DFT results

1. Nb7Ti [#139]: HSEsol unit cell volume 277.6 Å³, number of atoms in the cell 16
2. Rb2Sc6S9 [#162]: DFT-r2SCAN cell volume (34 atoms) 794.6 Å³